DFT results

With r2SCAN meta-GGA, we obtain for Sc2HfZr (Pmm2) a plasma frequency of 3.05 eV, a Fermi-surface rms average of v_F of 2.56 ×10⁵ m/s, a λ × ρ_0 of 14.5 ×10⁻¹⁶ Ω m², a lowest free-carrier plasma energy of 2.59 eV, a maximum plasma frequency of 3.69 eV and a figure of merit ρλ along the optimal transport axis of 10.3 ×10⁻¹⁶ Ω m².